First-principles data

Calculations on hexagonal Hf₃Nb₂Ga₃ in P6₃/mcm with r2SCAN meta-GGA yield a Ga 4p orbital occupancy per atom of 2.4 and an E_F-referenced center of mass of the occupied Ga 4p partial DOS of -2.26 eV.

With r2SCAN meta-GGA, we obtain for hexagonal Ba₃In₂Al₃ in P6₃/mmc a Ba 5p orbital occupancy per atom of 5.9, an E_F-referenced center of mass of the occupied Ba 5p partial DOS of -14.07 eV, an In 5s orbital occupancy per atom of 1.4, an E_F-referenced center of mass of the occupied In 5s partial DOS of -5.09 eV, an In 5p orbital occupancy per atom of 2.8 and an E_F-referenced center of mass of the occupied In 5p partial DOS of -1.67 eV.

Calculations on monoclinic CaNiSn in C2/m with r2SCAN meta-GGA yield a Ni 3d orbital occupancy per atom of 9.0, an E_F-referenced center of mass of the occupied Ni 3d partial DOS of -1.85 eV, a Sn 5s orbital occupancy per atom of 1.6, an E_F-referenced center of mass of the occupied Sn 5s partial DOS of -7.72 eV, a Sn 5p orbital occupancy per atom of 3.5 and an E_F-referenced center of mass of the occupied Sn 5p partial DOS of -2.74 eV.

With r²SCAN+rVV10, we obtain for rhombohedral ordered CdTe₀.₅S₀.₅ in R3m a S 3p orbital occupancy per atom of 5.2 and an occupied S 3p band center relative to the valence band maximum of -2.98 eV.

With r2SCAN meta-GGA, we obtain for orthorhombic NiIr₃Ga₃ in Cmmm a Ni 3d orbital occupancy per atom of 8.8, an E_F-referenced center of mass of the occupied Ni 3d partial DOS of -1.73 eV, an Ir 5d orbital occupancy per atom of 8.1, an E_F-referenced center of mass of the occupied Ir 5d partial DOS of -3.26 eV, a Ga 4s orbital occupancy per atom of 1.1 and an E_F-referenced center of mass of the occupied Ga 4s partial DOS of -7.77 eV.

Calculations on Zr2CuAu in Pmma with r2SCAN meta-GGA yield a Zr 4d orbital occupancy per atom of 3.1, an E_F-referenced center of mass of the occupied Zr 4d partial DOS of -1.76 eV, a Cu 3d orbital occupancy per atom of 9.7, an E_F-referenced center of mass of the occupied Cu 3d partial DOS of -3.11 eV, an Au 5d orbital occupancy per atom of 9.5 and an E_F-referenced center of mass of the occupied Au 5d partial DOS of -5.45 eV.

With r2SCAN meta-GGA, we obtain for monoclinic Pu₂Mo₃Si₄ in P2₁/c a Pu 6d orbital occupancy per atom of 2.8, an E_F-referenced center of mass of the occupied Pu 6d partial DOS of -3.44 eV, a Pu 5f orbital occupancy per atom of 5.3, an E_F-referenced center of mass of the occupied Pu 5f partial DOS of -1.16 eV, a Mo 4d orbital occupancy per atom of 5.3 and an E_F-referenced center of mass of the occupied Mo 4d partial DOS of -2.50 eV.

Calculations on orthorhombic potassium metaarsenate in Pbcn with r2SCAN meta-GGA yield a K 3p orbital occupancy per atom of 6.0, an occupied K 3p band center relative to the valence band maximum of -10.64 eV, an As 4s orbital occupancy per atom of 0.5, an occupied As 4s band center relative to the valence band maximum of -8.04 eV, an As 4p orbital occupancy per atom of 1.3 and an occupied As 4p band center relative to the valence band maximum of -4.23 eV.

With r2SCAN meta-GGA, we obtain for rhombohedral NH₄PbCl₃ in R3 a Pb 6p orbital occupancy per atom of 1.0, an occupied Pb 6p band center relative to the valence band maximum of -3.09 eV, a Cl 3p orbital occupancy per atom of 5.6 and an occupied Cl 3p band center relative to the valence band maximum of -2.15 eV.

With r²SCAN+rVV10, we obtain for monoclinic C₁₂H₁₂ClNO₅ in P2₁ a N 2p orbital occupancy per atom of 3.8, an occupied N 2p band center relative to the valence band maximum of -5.89 eV, a Cl 3p orbital occupancy per atom of 5.1 and an occupied Cl 3p band center relative to the valence band maximum of -2.99 eV.

Calculations on hexagonal Ce₃AlCrS₇ in P6₃ with r2SCAN meta-GGA yield a Ce 5d orbital occupancy per atom of 1.7, a Ce 4f orbital occupancy per atom of 1.2, an E_F-referenced center of mass of the occupied Ce 4f partial DOS of -0.78 eV, an Al 3p orbital occupancy per atom of 1.6, a Cr 3d orbital occupancy per atom of 4.8 and an E_F-referenced center of mass of the occupied Cr 3d partial DOS of -2.72 eV.

Calculations on CaMgPt2Ge2 in P-3m1 with r2SCAN meta-GGA yield a Pt 5d orbital occupancy per atom of 9.2, an E_F-referenced center of mass of the occupied Pt 5d partial DOS of -3.66 eV, a Ge 4s orbital occupancy per atom of 1.6, an E_F-referenced center of mass of the occupied Ge 4s partial DOS of -9.07 eV, a Ge 4p orbital occupancy per atom of 3.3 and an E_F-referenced center of mass of the occupied Ge 4p partial DOS of -3.52 eV.

Calculations on tetragonal LaCuGa₃ in I4mm with r2SCAN meta-GGA yield a La 5d orbital occupancy per atom of 2.2, an E_F-referenced center of mass of the occupied La 5d partial DOS of -2.41 eV, a La 4f orbital occupancy per atom of 0.2, an E_F-referenced center of mass of the occupied La 4f partial DOS of -1.69 eV, a Cu 3d orbital occupancy per atom of 9.7 and an E_F-referenced center of mass of the occupied Cu 3d partial DOS of -3.51 eV.

Calculations on La2TiIr3Si4 in P-4m2 with r2SCAN meta-GGA yield a La 5d orbital occupancy per atom of 2.2, an E_F-referenced center of mass of the occupied La 5d partial DOS of -2.83 eV, a La 4f orbital occupancy per atom of 0.2, an E_F-referenced center of mass of the occupied La 4f partial DOS of -1.83 eV, a Ti 3d orbital occupancy per atom of 2.9 and an E_F-referenced center of mass of the occupied Ti 3d partial DOS of -1.67 eV.

Calculations on monoclinic C₅H₄N₂O₇U in P2₁/c with r²SCAN+rVV10 yield a U 6d orbital occupancy per atom of 1.7, an occupied U 6d band center relative to the valence band maximum of -3.19 eV, a U 5f orbital occupancy per atom of 2.6, an occupied U 5f band center relative to the valence band maximum of -1.46 eV, a C 2p orbital occupancy per atom of 2.4 and an occupied C 2p band center relative to the valence band maximum of -4.86 eV.

With r²SCAN+rVV10, we obtain for monoclinic C₁₁H₁₃N₃O₃ in P2₁ a C 2p orbital occupancy per atom of 2.8, an occupied C 2p band center relative to the valence band maximum of -4.86 eV, a H 1s orbital occupancy per atom of 0.6, an occupied H 1s band center relative to the valence band maximum of -6.02 eV, an O 2p orbital occupancy per atom of 4.9 and an occupied O 2p band center relative to the valence band maximum of -3.96 eV.